Calculated properties

| Formula | Theory | Average vacancy-set energy with RPA correction [eV] |
|---|---|---|
| zvyagintsevite (PbPd3) | r2SCAN with the RPA's correction | 1.64 |